PBEsol+DMFT run on ordered NbW0.5Mo0.5 (P4mm) finished: coefficient of the T-linear term in the electronic heat capacity = 2.894 mJ/(mol K²)
r2SCAN run on LaNi2SnSb (P4/nmm) finished: E_above_hull = 8 meV per atom, cohesive energy per atom = 4.52 eV/atom, density of states at the Fermi level = 0.46 per eV per atom, Sommerfeld parameter γ from the bare DOS at EF = 5.50 mJ/(mol K²), mass per unit volume = 8.21 g/cm3, spin-orbit-corrected formation energy per atom = -0.712 eV/atom
r2SCAN+rVV10 run on Sn4As6P (Cc) finished: E_above_hull = 109 meV per atom, cohesive energy per atom = 3.22 eV/atom, density of states at the Fermi level = 0.27 per eV per atom, Sommerfeld parameter γ from the bare DOS at EF = 7.0 mJ/(mol K²), mass per unit volume = 5.50 g/cm3, spin-orbit-corrected formation energy per atom = 0.038 eV/atom
r2SCAN+rVV10 run on amorphous Zr-W-O (cation ratio Zr:W = 83:17) (remark: a learned potential made the glass) finished: vibrational entropy (300 K) = 2.31 k_B per atom, zero-point energy = 69.7 meV per atom
PBEsol+DMFT run on V2TaHfGe2 (P4mm) finished: coefficient of the T-linear term in the electronic heat capacity = 6.564 mJ/(mol K²)
r2SCAN run on Rh4CrMg3 (P4/mmm) finished: E_above_hull = 19 meV per atom, cohesive energy per atom = 4.20 eV/atom, density of states at the Fermi level = 0.48 per eV per atom, Sommerfeld parameter γ from the bare DOS at EF = 9.12 mJ/(mol K²), mass per unit volume = 7.72 g/cm3
r2SCAN+U run on MoGaO3 (C2/c) finished: isochoric heat capacity CV at T = 50 K = 13.0 J/(mol K), isochoric heat capacity CV at T = 100 K = 37.5 J/(mol K), isochoric heat capacity CV at T = 200 K = 73.5 J/(mol K), isochoric heat capacity CV at T = 298 K = 93.5 J/(mol K), isochoric heat capacity CV at T = 600 K = 114.5 J/(mol K), isochoric heat capacity CV at T = 1000 K = 121.0 J/(mol K)
PBEsol+DMFT run on V4C2SSe (P-6m2), on the lattice of Ti4C2SSe finished: coefficient of the T-linear term in the electronic heat capacity = 20.672 mJ/(mol K²)
r2SCAN run on BaIr2GeAs (I4mm) finished: E_above_hull = 0.0 meV per atom, cohesive energy per atom = 5.35 eV/atom, density of states at the Fermi level = 0.40 per eV per atom, Sommerfeld parameter γ from the bare DOS at EF = 4.75 mJ/(mol K²), mass per unit volume = 10.23 g/cm3, spin-orbit-corrected formation energy per atom = -0.716 eV/atom
r2SCAN run on Sr6CdSnB6O18 (R-3) finished: isochoric heat capacity CV at T = 50 K = 106 J/(mol K), isochoric heat capacity CV at T = 100 K = 266 J/(mol K), isochoric heat capacity CV at T = 200 K = 445 J/(mol K), isochoric heat capacity CV at T = 298 K = 544 J/(mol K), isochoric heat capacity CV at T = 600 K = 691 J/(mol K), isochoric heat capacity CV at T = 1000 K = 752 J/(mol K)
r2SCAN run on solid CuAl2 finished: reaction volume change ΔV/V0 (elements → compound) = -0.159 %, ΔHf = -46.2 kJ/mol, formation energy relative to competing phases = 0.33 kJ/mol, tensile modulus = 115 GPa, volume modulus of elasticity = 114 GPa, elastic shear modulus = 43 GPa
PBEsol+DMFT run on Co3Al2 (R-3m), +0.8% uniaxial strain along [0001] finished: coefficient of the T-linear term in the electronic heat capacity = 47.955 mJ/(mol K²)
r2SCAN run on Zr5C4N (R-3m) finished: isochoric heat capacity CV at T = 50 K = 16 J/(mol K), isochoric heat capacity CV at T = 100 K = 68 J/(mol K), isochoric heat capacity CV at T = 200 K = 147 J/(mol K), isochoric heat capacity CV at T = 298 K = 189 J/(mol K), isochoric heat capacity CV at T = 600 K = 231 J/(mol K), isochoric heat capacity CV at T = 1000 K = 243 J/(mol K)
r2SCAN run on CaZnOS (Pnma) finished: isochoric heat capacity CV at T = 50 K = 16.8 J/(mol K), isochoric heat capacity CV at T = 100 K = 44.8 J/(mol K), isochoric heat capacity CV at T = 200 K = 74.8 J/(mol K), isochoric heat capacity CV at T = 298 K = 86.4 J/(mol K), isochoric heat capacity CV at T = 600 K = 96.0 J/(mol K), isochoric heat capacity CV at T = 1000 K = 98.4 J/(mol K)
r2SCAN run on rhombohedral Cr2S3 (R-3) finished: vib. entropy (50 K) = 5.0 J/(mol K), vib. entropy (100 K) = 25.0 J/(mol K), vib. entropy (200 K) = 75.5 J/(mol K), vib. entropy (298 K) = 116.5 J/(mol K), vib. entropy (600 K) = 197.5 J/(mol K), vib. entropy (1000 K) = 259.5 J/(mol K)
r2SCAN run on PtBaO3 (Cmcm) finished: lowest Γ-point phonon frequency excluding acoustic modes (imaginary reported as negative) = 81.04 cm^-1, isotropically averaged linear thermal expansion coefficient (TEC) at room temperature = 6.951 ppm/K, thermodynamic Grüneisen parameter γth at room temperature = 1.329, heat capacity Cp at room temperature = 100.45 J/(mol K), absolute entropy at 298.15 K = 111.05 J/(mol K)